DFT results

At the r²SCAN level, rhombohedral Gd2H4Te [R-3m] shows a density of states effective mass for electrons of 3.1 m_e, a conduction-band effective DOS at room temperature of 1.4e+20 cm^-3, an energy offset of the next same-spin conduction band of 0.14 eV, an effective hole mass of 0.54 m_e, a hole DOS effective mass of 1.6 m_e and a 300 K effective density of valence-band states NV of 5.1e+19 cm^-3.
According to r²SCAN, monoclinic potassium plutonium oxide KPuO4 [C2/c] has a density of states effective mass for electrons of 6.8 m_e, a conduction-band effective DOS at room temperature of 4.5e+20 cm^-3, an energy offset of the next same-spin conduction band of 0.06 eV, an effective hole mass of 10 m_e, a hole DOS effective mass of 11 m_e and a 300 K effective density of valence-band states NV of 8.7e+20 cm^-3.
At the r2SCAN+rVV10 level, tetragonal potassium thallium indium selenide K2TlInSe4 [I-4] shows a density of states effective mass for electrons of 0.32 m_e, a conduction-band effective DOS at room temperature of 4.6e+18 cm^-3, an energy separation to the next conduction band of 1.74 eV, an effective hole mass of 0.65 m_e, a hole DOS effective mass of 0.72 m_e and a 300 K effective density of valence-band states NV of 1.5e+19 cm^-3.
At the r2SCAN+rVV10 level, monoclinic lithium tetrabromogallate (LiGaBr4) [P2_1/c] shows a density of states effective mass for electrons of 0.60 m_e, a conduction-band effective DOS at room temperature of 1.2e+19 cm^-3, an energy separation to the next conduction band of 0.21 eV, an effective hole mass of 4.5 m_e, a hole DOS effective mass of 7.4 m_e and a 300 K effective density of valence-band states NV of 5.1e+20 cm^-3.
According to r2SCAN+rVV10, monoclinic mercury indium fluoride Hg2InF8 [C2/m] has a density of states effective mass for electrons of 5.1 m_e, a conduction-band effective DOS at room temperature of 2.9e+20 cm^-3, an energy offset of the next same-spin conduction band of 2.86 eV, an opposite-spin CB edge relative to the overall CB minimum of 2.59 eV, an effective hole mass of 1.5 m_e and a hole DOS effective mass of 3.1 m_e.
According to r²SCAN, orthorhombic silicon (Si) [P222_1] has a density of states effective mass for electrons of 0.36 m_e, a conduction-band effective DOS at room temperature of 5.4e+18 cm^-3, an energy separation to the next conduction band of 1.11 eV, an effective hole mass of 0.56 m_e, a hole DOS effective mass of 0.59 m_e and a 300 K effective density of valence-band states NV of 1.1e+19 cm^-3. Experimentally, Si (Fd-3m) has a hole mass of 0.49 m_e (300 K).
According to r2SCAN+rVV10, triclinic C7H6Cl2N2S [P-1] has a density of states effective mass for electrons of 5.5 m_e, a conduction-band effective DOS at room temperature of 3.3e+20 cm^-3, an energy separation to the next conduction band of 0.13 eV, an effective hole mass of 5.2 m_e, a hole DOS effective mass of 6.9 m_e and a 300 K effective density of valence-band states NV of 4.5e+20 cm^-3.
According to r2SCAN+U, triclinic lithium indium vanadium fluoride Li2InVF6 [P1] has a density of states effective mass for electrons of 12 m_e, a conduction-band effective DOS at room temperature of 9.9e+20 cm^-3, an energy offset of the next same-spin conduction band of 1.56 eV, an opposite-spin CB edge relative to the overall CB minimum of 1.24 eV, an effective hole mass of 8.0 m_e and a hole DOS effective mass of 6.6 m_e.
At the r²SCAN level, monoclinic Br2F6Rb3Re [C2/m] shows a density of states effective mass for electrons of 7.3 m_e, a conduction-band effective DOS at room temperature of 4.9e+20 cm^-3, an energy offset of the next same-spin conduction band of 3.77 eV, an opposite-spin CB edge relative to the overall CB minimum of 0.83 eV, a hole DOS effective mass of 14 m_e and a 300 K effective density of valence-band states NV of 1.3e+21 cm^-3.
According to r2SCAN+U, tetragonal magnesium manganese oxide Mg3MnO4 [I4/mmm] has a density of states effective mass for electrons of 0.35 m_e, a conduction-band effective DOS at room temperature of 5.2e+18 cm^-3, an energy offset of the next same-spin conduction band of 1.48 eV, an effective hole mass of 2.3 m_e, a hole DOS effective mass of 6.8 m_e and a 300 K effective density of valence-band states NV of 4.5e+20 cm^-3.
At the r2SCAN+U+rVV10 level, Tl2MnBr2Cl2 [C2/m] shows a density of states effective mass for electrons of 0.74 m_e, a conduction-band effective DOS at room temperature of 1.6e+19 cm^-3, an energy offset of the next same-spin conduction band of 0.31 eV, an effective hole mass of 0.99 m_e, a hole DOS effective mass of 1.4 m_e and a 300 K effective density of valence-band states NV of 4.1e+19 cm^-3.
At the r²SCAN level, Nb2NiRuSn2 [I-42d] shows a density of states effective mass for electrons of 1.3 m_e, a conduction-band effective DOS at room temperature of 3.5e+19 cm^-3, an energy separation to the next conduction band of 0.00 eV, an effective hole mass of 0.54 m_e, a hole DOS effective mass of 0.51 m_e and a 300 K effective density of valence-band states NV of 9.2e+18 cm^-3.